Simulation summary

- niobium chromium zinc carbide (Nb$_{2}$Cr$_{4}$Zn$_{3}$C$_{3}$) (C2/c, monoclinic): DFT (r2SCAN) resistivity times mean free path along worst axis 92.6 ×10⁻¹⁶ Ω m²
- Ru-In-Sn compound RuInSn$_{2}$ (Cmcm, orthorhombic): DFT (r2SCAN) resistivity times mean free path along worst axis 40.1 ×10⁻¹⁶ Ω m²
- niobium iron silicide (Nb$_{2}$FeSi$_{2}$) (C2/m, monoclinic): DFT (r2SCAN) resistivity times mean free path along worst axis 36.3 ×10⁻¹⁶ Ω m²
- YPd3O6 (Cmmm): DFT (r2SCAN) resistivity times mean free path along worst axis 595 ×10⁻¹⁶ Ω m²
- Ba8PdAgAu2 (P2/m): DFT (r2SCAN) resistivity times mean free path along worst axis 54.5 ×10⁻¹⁶ Ω m²
- Mg5Rh2 (R-3m): DFT (r2SCAN) resistivity times mean free path along worst axis 20.6 ×10⁻¹⁶ Ω m²
- Sr-Ag compound SrAg$_{2}$ (Imma, orthorhombic): DFT (r2SCAN) resistivity times mean free path along worst axis 23.2 ×10⁻¹⁶ Ω m²
- Ta-Mo compound Ta$_{3}$Mo (Cmmm, orthorhombic): DFT (r2SCAN) resistivity times mean free path along worst axis 8.78 ×10⁻¹⁶ Ω m²
- Li-Y-Zn-Al compound LiY$_{4}$ZnAl$_{2}$ (R$\bar{3}$m, rhombohedral): DFT (r2SCAN) resistivity times mean free path along worst axis 24.1 ×10⁻¹⁶ Ω m²
- LaY2Ge4 (Immm): DFT (r2SCAN) resistivity times mean free path along worst axis 47.3 ×10⁻¹⁶ Ω m²
- Ni9CuSb2 (P4/mmm): DFT (r2SCAN) resistivity times mean free path along worst axis 42.8 ×10⁻¹⁶ Ω m², spin polarisation of current 3 %
- Ir$_{6}$LaGe$_{3}$Si (P$\bar{6}$m2, hexagonal): DFT (r2SCAN) resistivity times mean free path along worst axis 28.7 ×10⁻¹⁶ Ω m²